r²SCAN+rVV10 gives La2RhS (space group Cmcm, #63) a stiffness coefficient c44 of 31.3 GPa, a stiffness coefficient c55 of 58.1 GPa and a stiffness coefficient c66 of 18.6 GPa.